Simulation summary

## TcMnPb2O6 (space group P63mc, #186)
r²SCAN+rVV10 results
total spin moment per formula unit: 0.00 μB